Calculated properties

Calculations on the lanthanum iridium silicide La2IrSi [P21/m, no. 11] with r2SCAN yield an energy of formation of -0.83 eV/atom.
Calculations on TlSe-type In0.5Ga0.5Te (+2% biaxial strain in the (110) plane) with LDA yield a volume of 28.9 Å³/atom.
With PBEsol+D3(BJ), we obtain for a (110)-oriented surface of antifluorite Mg2C (15.3 Å film) a surface electron affinity of 3.37 eV.
Calculations on Mg2Ni2Sn [C2/c] with r2SCAN yield a mean Bader basin volume (Mg) of 6.3 Å³, a mean Bader basin volume (Ni) of 21.5 Å³ and a mean Bader basin volume (Sn) of 27.3 Å³.
Calculations on the Sr-Pd-Zn compound SrPdZn [Pnma, no. 62] with r2SCAN yield a plasma energy of 4.3 eV, a root mean square Fermi speed of 0.65 ×10⁶ m/s, a coupling weighted logarithmic mean phonon energy of 11 meV, a coupling weighted root mean square phonon energy of 12 meV, a lambda times mean square phonon energy of 40 meV² and a phonon energy below which half of lambda lies of 11 meV.
Calculations on Sr2PdGa3Ge4 [P-4m2] with r2SCAN yield a quadrupole coupling size (Pd) of 52.7 MHz and a highest NQR line (Pd) of 15.8 MHz.
Calculations on a (10-11)-oriented surface of Co-Cu-Sn compound Co2CuSn4 [R-3m, no. 166] (7.0 Å film) with vdW-DF-C09 (remark: doubtful: it includes the strain energy of another functional's geometry) yield a surface energy of 1.28 J/m2.
Calculations on holes in aluminum niobium oxide AlNbO4 [P2/c, no. 13] with HSE06 + spin-orbit coupling yield a highest power factor over relaxation time (300 K) of 21 ×10¹⁰ W/(m K² s), a highest power factor over relaxation time (600 K) of 45 ×10¹⁰ W/(m K² s) and a highest power factor over relaxation time (900 K) of 55 ×10¹⁰ W/(m K² s).